Calculated properties

r2SCAN meta-GGA predicts that Ba4 O19 Re6 (I23, cubic) has a Ba 5d projected DOS at the Fermi level (states/eV per Ba atom) of 0.034, a Re 5d projected DOS at the Fermi level (states/eV per Re atom) of 1.02 and an O 2p projected DOS at the Fermi level (states/eV per O atom) of 0.18.
r2SCAN meta-GGA predicts that ordered Hf0.5Zr0.5B2 (Immm, orthorhombic) has an optical dielectric constant (real part, 633 nm) of 2.9 and an imaginary part of the relative permittivity at 633 nm of 22.
r2SCAN meta-GGA predicts that Ge2 Pt3 Sr1 (P6_3/mmc, hexagonal) has an E_form of -0.73 eV atom⁻¹.
r2SCAN meta-GGA predicts that Mo1 Pt3 Zn2 (P4/mmm, tetragonal) has an unscreened intraband plasma energy of 6.04 eV, a minimum unscreened plasma energy over polarizations of 5.81 eV, a ħω of the lowest plasmon of 19.62 eV, a Q_LSP (−ε′/ε″) at 633 nm of 0.10, an absorptance averaged over the solar spectrum in the opaque limit of 35 % and a T_lum (film thickness 10 nm) of 17 %.
r²SCAN+U gives Ni1 O6 Si2 Sr1 (C2/c, monoclinic) a one-dimensional r.m.s. amplitude of vibration of strontium atoms at 298 K of 0.082 angstrom, a one-dimensional r.m.s. amplitude of vibration of nickel atoms at 298 K of 0.068 angstrom, a one-dimensional r.m.s. amplitude of vibration of silicon atoms at 298 K of 0.062 angstrom and a one-dimensional r.m.s. amplitude of vibration of oxygen atoms at 298 K of 0.079 angstrom.
CHGNet 0.3.0 (machine-learned potential) gives delta-AuSn (P63/mmc) (+2% biaxial strain in the (0001) plane) a total energy per atom referenced to zero strain of 2.611 meV atom⁻¹ and an average in-plane stress (tensile positive) of 0.885 GPa.
r²SCAN + spin-orbit coupling predicts that C6H18Mn2O16 (P-1) has a μ₀M_spin of 0.32 T.
r2SCAN meta-GGA gives Ga1 Nb2 Zr1 (Cmcm, orthorhombic) a R(450 nm) of 49 %, a R(550 nm) of 58 %, a R(633 nm) of 59 % and a R(650 nm) of 59 %.
r2SCAN meta-GGA predicts that Cu2 Ga3 La2 (Cmcm, orthorhombic) has a mean Bader charge on lanthanum atoms of 1.41 e, a mean Bader charge on copper atoms of -0.42 e and a mean Bader charge on gallium atoms of -0.66 e.
r²SCAN+rVV10 predicts that Mo0.25W0.75Se2 on WS2 has an interlayer adhesion energy of 17.68 meV Å⁻², a vdW gap width of 3.455 angstrom and an interface dipole of -0.025 eV.
HSE06 hybrid DFT gives a random substitutional alloy of ZnSn0.375Si0.625P2 (I-42d, tetragonal) a calculated band gap with SOC of 1.96 eV.
r2SCAN meta-GGA gives Cu4 Hf3 Ni2 (P-62m, hexagonal) a distance between nearest copper atoms of 2.41 angstrom, a shortest Ni–Cu distance of 2.53 angstrom and a shortest Hf–Ni distance of 2.63 angstrom.